Calculated properties

[r2SCAN+rVV10] monolayer ZrNCl on Al(111): rigid work of separation = 0.283 J/m², interfacial spacing = 3.535 Å, contact work function = 4.169 eV, E_vac(with sheet) − E_vac(without sheet) = 0.576 eV